With r2SCAN+rVV10 with HSE06 band edges, we obtain for Ag on the In site in monoclinic Ag2In2S3Se [No. 5] (growth conditions giving the lowest defect formation energy) (remark: further charges may be stable) a formation energy with Fermi level in mid gap of 1.32 eV.
With DFT (r2SCAN), we obtain for Y3MgPd8 [R3m] a wavelength (dip in reflectance) of 740 nm and a reflectance (dip in reflectance) of 54 %.
With mBEEF, we obtain for orthorhombic MoReS4 [No. 59] a density of states within about 0.4 eV of the Fermi level of 0.420 states/eV per atom.
With DFT (r2SCAN), we obtain for cubic AlGaSc2 [No. 225] a volume of 19 Å³ per atom.